formula  symmetry  functional  remark  result
monoclinic As4Hf2NiPd3Zr  #6  r²SCAN  -  distance between the nearest nickel and arsenic atoms 2.42 Å; distance between the nearest palladium and arsenic atoms 2.48 Å; distance between the nearest zirconium and arsenic atoms 2.61 Å; distance between the nearest hafnium and arsenic atoms 2.71 Å
trigonal Ge2MgSiY  #156  HSE  without LO-TO splitting  highest-frequency Γ mode without LO–TO splitting 301 1/cm
rhombohedral Ti3V3MoFe intermetallic  #148  r²SCAN  -  cell volume per atom 14.4 Å^3/atom
monoclinic Cl2H6N2Ni  #12  r2SCAN+U+rVV10  -  effective hole mass along a direction tilted 3° from the c axis 3.1 m_e; mh at 3° to the (100) plane normal 4.8 m_e; effective hole mass parallel to b 24 m_e
orthorhombic EuKPS4  #62  r2SCAN+rVV10  -  net magnetic moment μ 1.00 Bohr magnetons per atom
rhombohedral Ta4W intermetallic  #166  HSE  -  calculated VBM–CBM gap 0.00 eV
Nb4Ru4Ir  I4/mmm  r²SCAN  -  N(EF) 0.61 per eV per atom
tetragonal VPt6Ga intermetallic  #123  r²SCAN  -  EFG tensor eigenvalue Vzz for V -2.79 ×10²¹ V/m²; ηQ(V) 0.00; abs(CQ) for V 3.51 MHz; V NQR frequency ν_NQR (highest line) 0.752 MHz; EFG tensor eigenvalue Vzz for Ga 0.43 ×10²¹ V/m²; ηQ(Ga) 0.00